| Compound | Symmetry | System | Functional | Median energy of the optical transitions [eV] |
|---|---|---|---|---|
| Mg3SSe2 | Immm | - | DFT (r2SCAN) | 6.684 |
| Ge4SeSTe2 | Pm, no. 6 | 1/1 superlattice | LAK | 2.874 |
| BaGe2O3 | C2/c, no. 15 | 2 GPa | DFT (r2SCAN) | 6.110 |